Simulation summary

Crystal; Symmetry; Theory; Absorption of a small sphere in water (400 to 700 nm) [μm²/μm³]; Absorption of a small sphere in water (700 to 1350 nm) [μm²/μm³]
Ca4RhZn3; No. 25; r2SCAN meta-GGA; 31; 6.0
PtAu3; No. 12; r2SCAN meta-GGA; 21; 4.5
AgAu2Sn2; No. 71; r2SCAN meta-GGA; 9.9; 2.4
ordered Hf0.25Zr0.25Ti0.5N; No. 10; r2SCAN meta-GGA; 52; 1.6
ordered PdTe1.5Se0.5; No. 12; r2SCAN+rVV10; 17; 4.6
Fe4Co3; No. 160; r2SCAN meta-GGA; 15; 5.2
Hf2ZnN; R-3m; r2SCAN meta-GGA; 17; 4.6
SrAl3; No. 194; r2SCAN meta-GGA; 14; 6.6
Ag5Ga4Sn; No. 12; r2SCAN meta-GGA; 7.6; 1.5
ordered Ba0.5Sr0.5MgBi2; No. 107; r2SCAN+rVV10; 8.3; 14
Hf2NiPdCu2In2; No. 115; r2SCAN meta-GGA; 15; 5.2
Y6CTe3Se2; No. 12; r2SCAN+rVV10; 14; 13
Ni7Al; No. 225; r2SCAN meta-GGA; 16; 3.6
Li3Ir2Ga3; No. 160; r2SCAN meta-GGA; 23; 3.7
BaSr2In6; No. 191; r2SCAN meta-GGA; 15; 7.1
Sr2Cu9Al; No. 65; r2SCAN meta-GGA; 30; 3.3